Calculated properties

## V3Mo6Cr2 (C2/m)
r²SCAN results
second-order elastic constant C46: -31.5 GPa

## KGaH2 (Cmcm)
r²SCAN results
second-order elastic constant C44: 10.9 GPa
second-order elastic constant C55: 23.4 GPa
second-order elastic constant C66: 4.4 GPa

## Ba5Al2Ge7 (C2/m)
r²SCAN results
second-order elastic constant C46: 1.8 GPa

## ordered Sc0.125Al0.875N (Cm)
r²SCAN results
second-order elastic constant C11: 311 GPa
second-order elastic constant C12: 122 GPa
second-order elastic constant C13: 121 GPa
second-order elastic constant C22: 358 GPa
second-order elastic constant C23: 139 GPa
second-order elastic constant C33: 363 GPa

## Y6PdSe2S3 (C2/m)
r²SCAN results
second-order elastic constant C46: -9.6 GPa

## Ba2FeO4 (I4/mmm)
r2SCAN+U results
second-order elastic constant C11: 167 GPa
second-order elastic constant C12: 78.5 GPa
second-order elastic constant C13: 65.7 GPa
second-order elastic constant C33: 168 GPa
second-order elastic constant C44: 37.4 GPa
second-order elastic constant C66: 81.3 GPa

## GaRhO3 (Cmc21)
r2SCAN+rVV10 results
second-order elastic constant C44: 56.9 GPa
second-order elastic constant C55: 75.8 GPa
second-order elastic constant C66: 73.9 GPa

## Pd5Ga3 (Pbam)
r²SCAN results
second-order elastic constant C44: 43.1 GPa
second-order elastic constant C55: 48.2 GPa
second-order elastic constant C66: 24.6 GPa

## zinc metatitanate (P-1)
r²SCAN results
second-order elastic constant C11: 169 GPa
second-order elastic constant C12: 41.2 GPa
second-order elastic constant C13: 47.3 GPa
second-order elastic constant C22: 129 GPa
second-order elastic constant C23: 49.5 GPa
second-order elastic constant C33: 83.4 GPa

## Ba3Ga2Al4 (P-6m2)
r²SCAN results
second-order elastic constant C11: 88.1 GPa
second-order elastic constant C12: 27.2 GPa
second-order elastic constant C13: 16.1 GPa
second-order elastic constant C33: 61.7 GPa
second-order elastic constant C44: 24.1 GPa

## Y6AgAl (I4/mmm)
r²SCAN results
second-order elastic constant C11: 91.4 GPa
second-order elastic constant C12: 22.3 GPa
second-order elastic constant C13: 40.5 GPa
second-order elastic constant C33: 68.3 GPa
second-order elastic constant C44: 43.9 GPa
second-order elastic constant C66: 28.7 GPa

## C9H24Ga2N2 (P2/c)
r2SCAN+rVV10 results
second-order elastic constant C11: 18.9 GPa
second-order elastic constant C12: 4.4 GPa
second-order elastic constant C13: 5.4 GPa
second-order elastic constant C22: 21.2 GPa
second-order elastic constant C23: 6.9 GPa
second-order elastic constant C33: 17.0 GPa

## CeTa3O9 (C2/m)
r2SCAN+U results
second-order elastic constant C44: 92.4 GPa
second-order elastic constant C55: 115 GPa
second-order elastic constant C66: 51.2 GPa
second-order elastic constant C15: 5.4 GPa
second-order elastic constant C25: 9.5 GPa
second-order elastic constant C35: -30.6 GPa

## Sr5Ca2Sn3N2 (Cmmm)
r²SCAN results
second-order elastic constant C11: 93.1 GPa
second-order elastic constant C12: 23.9 GPa
second-order elastic constant C13: 23.7 GPa
second-order elastic constant C22: 69.1 GPa
second-order elastic constant C23: 19.1 GPa
second-order elastic constant C33: 96.2 GPa

## Zr2NiZn (P4/mmm)
r²SCAN results
second-order elastic constant C11: 166 GPa
second-order elastic constant C12: 100 GPa
second-order elastic constant C13: 102 GPa
second-order elastic constant C33: 151 GPa
second-order elastic constant C44: 46.8 GPa
second-order elastic constant C66: 50.5 GPa

## Sr2Cu (C2/m)
r2SCAN+rVV10 results
second-order elastic constant C44: 13.7 GPa
second-order elastic constant C55: 10.5 GPa
second-order elastic constant C66: 9.4 GPa
second-order elastic constant C15: 0.4 GPa
second-order elastic constant C25: 0.4 GPa
second-order elastic constant C35: -1.1 GPa